Calculated properties

Sc2NH2 (P-3m1) by r²SCAN => conventional cell volume (Z = 1) 49.10 Å³
CsTl2H3F6 (C2/m) by PBEsol => conventional cell volume (24 atoms) 485.1 Å³
Sc4NS3 (Cmmm) by PET-MAD-S 1.6 (machine-learned potential) => conventional cell volume 256.5 Å³, number of atoms in the cell 16
TaNb2Co2Al7 (Cm) by SevenNet-0 (machine-learned potential) => conventional cell volume (24 atoms) 364.4 Å³
SnGeTe2 (Pm) by PBEsol => conventional cell volume (4 atoms) 116.5 Å³
V2TiWS8 (Pmm2) by r2SCAN+D3(BJ) => conventional cell volume (12 atoms) 214.9 Å³
Li6ZnO4 (P42/nmc) by RPBE => conventional cell volume 215.2 Å³, number of atoms in the cell 22
FeCrBr4 (P2/c) by r2SCAN+U+rVV10 => conventional cell volume (Z = 2) 311.4 Å³